Simulation summary

Within r2SCAN meta-GGA, ZrNiC2 (#129) is found to have a unit-cell volume (8 atoms) of 82.16 Å³.
In4SiGe3O14 (P1) was studied in r2SCAN+D3(BJ) (remark: doubtful: the cell isn't fully relaxed), where its unit cell volume (22 atoms) equals 274.6 Å³.
Within DFT (PBE), L10 CuPd is found to have a conventional cell volume of 27.37 Å³, a number of formula units Z of 1 and a volume per atom of 13.69 Å³.
Within DFT (PBEsol), YLuW2N6 (C2/c) is found to have a volume of the unit cell (Z = 4) of 594.1 Å³.
Within DFT (PBEsol), FeSbO4 (#5) is found to have a unit cell volume of 259.1 Å³, a number of atoms in the cell of 12 and a volume per atom of 21.59 Å³.
Within r2SCAN meta-GGA, Cs2PdF3Br (#38) is found to have a conventional cell volume (Z = 2) of 364.2 Å³.
MoGeSi (Cmmm) was studied in MACE-MPA-0 (machine-learned potential), where its conventional cell volume equals 174.7 Å³ and its number of formula units Z equals 4.
Within rVV10, HfWMo2Se8 (#5) is found to have a unit cell volume (Z = 2) of 535.4 Å³.
Within SCAN, Hf3VC2N2 (P4mm) (remark: doubtful: the run may have ended in a false, metastable or unconverged electronic or spin state) is found to have a cell volume V of 89.98 Å³, a number of formula units Z of 1 and a volume per atom of 11.25 Å³.
Within DFT (PBEsol), CrVF6 (#148) is found to have a volume of the unit cell (hexagonal axes, 24 atoms) of 285.6 Å³.
Sr2PbSiCl2 (#15) was studied in r2SCAN meta-GGA, where its unit cell volume (24 atoms) equals 759.1 Å³.
RaPd2As2 (P4/mmm) was studied in r2SCAN meta-GGA, where its conventional cell volume equals 116.6 Å³ and its number of formula units Z equals 1.
GeSi2C2Sn (#8) was studied in DFT (PBE), where its cell volume V equals 185.6 Å³ and its number of formula units Z equals 2.
Within PET-OMat-S (machine-learned potential), epsilon-Fe3N is found to have a cell volume of 80.79 Å³, a number of formula units Z of 2 and a volume per atom of 10.10 Å³.
Within SevenNet-l3i5+D3(BJ) (machine-learned potential), CdAs2 (#98) is found to have a unit cell volume (Z = 4) of 297.8 Å³ and a volume per atom of 24.82 Å³.
Within MACE-MPA-0 (machine-learned potential), Cd2HgO3 (R-3m) is found to have a volume of the conventional unit cell (hexagonal axes, Z = 3) of 285.1 Å³ and a volume per atom of 15.84 Å³.
CdO (#140) was studied in DFT-LDA, where its volume of the conventional unit cell (16 atoms) equals 268.1 Å³.
Within DFT (PBE), PrRu2B2 (Fddd) is found to have a unit-cell volume of 603.2 Å³, a number of formula units Z of 8 and a volume per atom of 15.08 Å³.
ZrTi3Si4 (#9) was studied in r2SCAN meta-GGA, where its unit cell volume equals 497.7 Å³ and its number of formula units Z equals 4.
MgCd2Se3 (#164) was studied in DFT (PBEsol), where its cell volume V equals 130.3 Å³, its number of atoms in the cell equals 6 and its volume per atom equals 21.71 Å³.
MgCdZn2O4 (#156) was studied in r2SCAN meta-GGA, where its unit cell volume (8 atoms) equals 102.7 Å³.
Within PET-OMat-S (machine-learned potential), KBe2BO3F2 (#155) is found to have a unit cell volume (hexagonal axes) of 336.7 Å³ and a number of formula units Z of 3.
Within PET-OMat-S+D3(BJ) (machine-learned potential), AgNa2VSe4 (I-42m) is found to have a volume of the conventional unit cell (16 atoms) of 378.0 Å³.
Within DFT (PBEsol), VPd3Ni2SiGe2 (#6) is found to have a conventional cell volume of 121.8 Å³ and a number of formula units Z of 1.
Within HSE12+SOC, Sr2Mg2Au2Si3Ge (#5) is found to have a unit cell volume (20 atoms) of 412.5 Å³.
Within r2SCAN+rVV10, CdGeO2 (Cm) (remark: doubtful: the cells may differ in a second way, such as a distortion that only some of them made, so their differences needn't come from the stated change) is found to have a volume of the unit cell (16 atoms) of 217.9 Å³ and a volume per atom of 13.62 Å³.
Within DFT (PBEsol), L12 CuPt3 (Pm-3m) is found to have a unit-cell volume (4 atoms) of 56.68 Å³.
Within BEEF-vdW, Hf3PbC2 (#194) is found to have a conventional cell volume (12 atoms) of 195.8 Å³ and a volume per atom of 16.31 Å³.
Within PET-OMAD-S (machine-learned potential), W2GeP (#99) is found to have a unit cell volume of 57.56 Å³, a number of formula units Z of 1 and a volume per atom of 14.39 Å³.
Within MACE-MPA-0 (machine-learned potential), wurtzite ZnO (#186) is found to have a volume of the unit cell of 49.66 Å³ and a number of formula units Z of 2.
Zr2GeSiSe2 (P-4m2) was studied in r2SCAN meta-GGA, where its volume of the unit cell (6 atoms) equals 113.7 Å³.
Within PBE0, In4As3Bi (#38) is found to have a cell volume V (Z = 2) of 491.9 Å³.